compound, space group, theory, remark, result
RbFe₂F₇, "Pmc2₁, #26", r²SCAN+U, -, total spin moment 0.00 μB/formula unit
NiOBr, "Pmmn, #59", r²SCAN+rVV10, -, net magnetic moment per formula unit 1.00 μB
LiSmSe₂, "R-3m, #166", r²SCAN, other calculations of this phase find no net moment, total spin moment 5.00 μB/formula unit
Mn₂CrB₆, "P6/mmm, #191", GGA-PBEsol, another spin order may be lower, total spin moment per formula unit 4.43 μB